At the HSE06 with r²SCAN's spin-orbit shift level, the 2D heterostructure CF/Bi2Se3 shows a calculated band gap of CF of 4.91 eV.
At the HSE06 with r²SCAN's spin-orbit shift level, the 2D heterostructure MoSSe/Bi2Te3 shows a calculated band gap of MoSSe of 1.94 eV.